First-principles data

## KAlH4 (space group P4/nbm)
HSE06 results
formation energy per atom: -0.2 eV/atom
measured: KAlH4 (Pnma): formation enthalpy -183.7 kJ/mol, or -0.3173 eV/atom (single crystal, 298 K)

## rhombohedral Ba₆V₂W₂O₁₇ (space group R3m, rhombohedral)
r2SCAN results
formation energy per atom: -3.0 eV/atom

## hexagonal BaSi₃ (space group P6₃/mmc, hexagonal)
r2SCAN results
formation energy per atom: -0.2 eV/atom

## hexagonal Au₂CuIn (space group P6̄m2, hexagonal)
PBE results
remark: doubtful: it includes the strain energy of another functional's geometry
formation energy per atom: 0.0 eV/atom

## rhombohedral ScHfC₂ (space group R3̄m, rhombohedral)
r2SCAN results
formation energy per atom: -0.7 eV/atom

## tetragonal Sm₂TlGe₂ (space group P4/mbm, tetragonal)
r2SCAN results
formation energy per atom: -0.8 eV/atom

## Cs2AgRhCl6 (space group Fm-3m)
r2SCAN+rVV10 results
formation energy per atom: -1.5 eV/atom

## monoclinic Cs₂CoFeSe₄ (space group C2, monoclinic)
r2SCAN+rVV10 results
formation energy per atom: -0.9 eV/atom

## hexagonal Lu₂Pt₃Ge (space group P6₃/mmc, hexagonal)
r2SCAN results
formation energy per atom: -1.1 eV/atom

## Pb2ZnWO6 (space group C2)
r2SCANh results
formation energy per atom: -1.8 eV/atom

## tetragonal SrZnAl₃ (space group I4mm, tetragonal)
r2SCAN results
formation energy per atom: -0.3 eV/atom

## rhombohedral Sr₂InTaO₆ (space group R3̄, rhombohedral)
r2SCANh results
formation energy per atom: -3.0 eV/atom

## orthorhombic Y₂Ir₅B₄ (space group Fmmm, orthorhombic)
r2SCAN results
formation energy per atom: -0.8 eV/atom

## trigonal Bi₂InAlSe₆ (space group P3m1, trigonal)
optB86b-vdW results
formation energy per atom: -0.5 eV/atom

## hexagonal CaAuSb (space group P6₃/mmc, hexagonal)
r2SCAN results
formation energy per atom: -0.9 eV/atom

## monoclinic AgHgNO₃ (space group Cm, monoclinic)
HSE06+D3 results
formation energy per atom: -0.1 eV/atom